{"compound": "Ca₂Pd₄InSn₃ intermetallic", "space_group": "P4̄m2", "method": "r2SCAN", "colour parameter L*": 87, "color coordinate a*": -5, "yellowness (b*)": 19, "C* value in CIELAB color space": 20}
{"compound": "ScAuGaAl intermetallic", "space_group": "Pmmm", "method": "r2SCAN", "colour parameter L*": 80, "color coordinate a*": 1, "yellowness (b*)": 0.00, "C* value in CIELAB color space": 1}
{"compound": "Sr₂NiRhGa₄ intermetallic", "space_group": "Amm2", "method": "r2SCAN", "colour parameter L*": 76, "color coordinate a*": 5, "yellowness (b*)": 15, "C* value in CIELAB color space": 16}
{"compound": "yttrium magnesium copper germanide Y₃Mg₃CuGe₂", "space_group": "P6̄2m", "method": "r2SCAN", "colour parameter L*": 79, "color coordinate a*": 0.00, "yellowness (b*)": 0.00, "C* value in CIELAB color space": 0.00}
{"compound": "lanthanum tin sulfide LaSn₂S₄", "space_group": "Cmcm", "method": "r2SCAN+rVV10", "colour parameter L*": 68, "color coordinate a*": -3, "yellowness (b*)": -3, "C* value in CIELAB color space": 5}
{"compound": "AlNb₄GeC₂", "space_group": "P6̄m2", "method": "r2SCAN", "colour parameter L*": 73, "color coordinate a*": 4, "yellowness (b*)": -3, "C* value in CIELAB color space": 5}
{"compound": "Ti₄PdZn intermetallic", "space_group": "P4/mmm", "method": "r2SCAN", "colour parameter L*": 82, "color coordinate a*": -4, "yellowness (b*)": 5, "C* value in CIELAB color space": 7}
{"compound": "Ti₃Rh₄Zn intermetallic", "space_group": "P4/mmm", "method": "r2SCAN", "colour parameter L*": 74, "color coordinate a*": 1, "yellowness (b*)": -4, "C* value in CIELAB color space": 4}
{"compound": "titanium nickel germanide Ti₄Ni₄Ge₇", "space_group": "I4/mmm", "method": "r2SCAN", "colour parameter L*": 74, "color coordinate a*": 2, "yellowness (b*)": 1, "C* value in CIELAB color space": 2}
{"compound": "MoNi₄Pd₃ intermetallic", "space_group": "I4/mmm", "method": "r2SCAN", "colour parameter L*": 87, "color coordinate a*": -1, "yellowness (b*)": 0.00, "C* value in CIELAB color space": 1}
{"compound": "Sr2Pt4P3", "space_group": "I-4m2", "method": "r2SCAN", "colour parameter L*": 71, "color coordinate a*": 2, "yellowness (b*)": 6, "C* value in CIELAB color space": 7}
{"compound": "Ti₅Sb₃P", "space_group": "P6₃/mcm", "method": "r2SCAN", "colour parameter L*": 74, "color coordinate a*": 3, "yellowness (b*)": 5, "C* value in CIELAB color space": 5}
{"compound": "purple plague (AuAl2)", "space_group": "Fm-3m", "method": "r2SCAN", "colour parameter L*": 65, "color coordinate a*": 46, "yellowness (b*)": 4, "C* value in CIELAB color space": 46}
{"compound": "titanium tungsten germanide Ti₂WGe₂", "space_group": "P4/mbm", "method": "r2SCAN", "colour parameter L*": 75, "color coordinate a*": 0.00, "yellowness (b*)": 1, "C* value in CIELAB color space": 1}
{"compound": "scandium hafnium phosphide ScHfP₂", "space_group": "I4₁/amd", "method": "r2SCAN", "colour parameter L*": 64, "color coordinate a*": -2, "yellowness (b*)": -4, "C* value in CIELAB color space": 5}
{"compound": "ScMgTl₂ intermetallic", "space_group": "P4/mmm", "method": "r2SCAN", "colour parameter L*": 85, "color coordinate a*": 0.00, "yellowness (b*)": 7, "C* value in CIELAB color space": 7}
{"compound": "laitakarite (Bi₄Se₃)", "method": "r2SCAN+rVV10", "colour parameter L*": 78, "color coordinate a*": -1, "yellowness (b*)": -6, "C* value in CIELAB color space": 6}
{"compound": "Ti₄NiRh intermetallic", "space_group": "P4/mmm", "method": "r2SCAN", "colour parameter L*": 82, "color coordinate a*": -3, "yellowness (b*)": 8, "C* value in CIELAB color space": 8}
{"compound": "MgAg₂ZnAl intermetallic", "space_group": "P3m1", "method": "r2SCAN", "colour parameter L*": 78, "color coordinate a*": -4, "yellowness (b*)": -5, "C* value in CIELAB color space": 6}
{"compound": "Ba₃In₉Bi₂ intermetallic", "space_group": "Immm", "method": "r2SCAN", "colour parameter L*": 82, "color coordinate a*": 1, "yellowness (b*)": 0.00, "C* value in CIELAB color space": 1}
{"compound": "CaY3Pt4", "space_group": "I4/mmm", "method": "r2SCAN", "colour parameter L*": 78, "color coordinate a*": 1, "yellowness (b*)": 17, "C* value in CIELAB color space": 17}
{"compound": "ScGa₂ intermetallic", "space_group": "Imma", "method": "r2SCAN", "colour parameter L*": 77, "color coordinate a*": -2, "yellowness (b*)": -2, "C* value in CIELAB color space": 3}
{"compound": "La₂Mg₄NiRh intermetallic", "space_group": "Amm2", "method": "r2SCAN", "colour parameter L*": 81, "color coordinate a*": -1, "yellowness (b*)": 2, "C* value in CIELAB color space": 2}
{"compound": "calcium magnesium rhodium arsenide Ca₂MgRh₄As₃", "space_group": "P4̄m2", "method": "r2SCAN", "colour parameter L*": 79, "color coordinate a*": -4, "yellowness (b*)": 8, "C* value in CIELAB color space": 9}
{"compound": "barium iridium boride BaIr₂B₂", "space_group": "I4/mmm", "method": "r2SCAN", "colour parameter L*": 66, "color coordinate a*": -4, "yellowness (b*)": 0.00, "C* value in CIELAB color space": 4}
{"compound": "Zr4ZnGa", "space_group": "P4/mcc", "method": "r2SCAN", "colour parameter L*": 79, "color coordinate a*": -2, "yellowness (b*)": 0.00, "C* value in CIELAB color space": 2}
{"compound": "Li₂AgAl₂ intermetallic", "space_group": "R3̄m", "method": "r2SCAN", "colour parameter L*": 80, "color coordinate a*": -2, "yellowness (b*)": 1, "C* value in CIELAB color space": 2}
{"compound": "ordered TiGe₀.₅Si₁.₅", "space_group": "Pmmn", "method": "r2SCAN", "colour parameter L*": 77, "color coordinate a*": 1, "yellowness (b*)": 1, "C* value in CIELAB color space": 1}
{"compound": "TaRuIrPt intermetallic", "space_group": "Pmmm", "method": "r2SCAN", "colour parameter L*": 82, "color coordinate a*": -2, "yellowness (b*)": -1, "C* value in CIELAB color space": 2}
{"compound": "Ca₂Rh₂Zn₃ intermetallic", "space_group": "C2/m", "method": "r2SCAN", "colour parameter L*": 79, "color coordinate a*": 2, "yellowness (b*)": 3, "C* value in CIELAB color space": 4}
{"compound": "Ta₄BTe₈", "space_group": "Pbam", "method": "r2SCAN+rVV10", "colour parameter L*": 69, "color coordinate a*": -1, "yellowness (b*)": -2, "C* value in CIELAB color space": 2}
{"compound": "titanium iridium carbide Ti₆IrC₄", "space_group": "Cmcm", "method": "r2SCAN", "colour parameter L*": 76, "color coordinate a*": -1, "yellowness (b*)": 1, "C* value in CIELAB color space": 1}